First-principles data

| formula | space group | functional | remark | result |
|---|---|---|---|---|
| SrPdPtGe2 | P4/nmm | r²SCAN | - | absorption of a small sphere in water (400 to 700 nm) 32 μm²/μm³; absorption of a small sphere in water (700 to 1350 nm) 4.4 μm²/μm³ |
| CdCl2 on MgAl2Se4 | - | r2SCAN+rVV10 with HSE06 band edges | this method failed a lab check: barrier for holes | hole barrier from the lower sheet into the upper 3.60 eV |